Computed values

## C11H20N2O4 in P-1
r²SCAN+rVV10 results
N 2p electron count per atom (filled states): 3.3
occupied N 2p band centre relative to the VBM: -4.00 eV